* monoclinic Mg1 Se2 (C2/m, monoclinic): DFT (LDA) unit cell volume (Z = 2) 144.8 Å³, volume per atom 24.13 Å³